| compound | symmetry | case | functional | remark | result |
|---|---|---|---|---|---|
| AgZn3InS5 | P1 | S vacancy, site 1a at 0.39 0.02 0.99 | r2SCAN with HSE06 band edges | further charges may be stable | zero-phonon line (ZPL) for electron capture at q = +2 1.41 eV; relaxation energy for electron capture in charge state +2 1.26 eV; mean phonon energy ħω for electron capture at q = +2 14 meV; lower bound to the Huang-Rhys S factor for electron capture at a centre in charge state +2 88.0; configuration-coordinate crossing-point barrier for electron capture by the +2 charge state 0.00 eV |
| Mg30ZnCrO32 | P4/mmm | - | r2SCAN+U | - | linear pressure coefficient of Eg -8.6 meV/GPa; calculated dE_g/d ln V 1.44 eV; d ln μ/d ln V of the magnetic moment μ 0.06; bulk modulus under hydrostatic loading 167 GPa |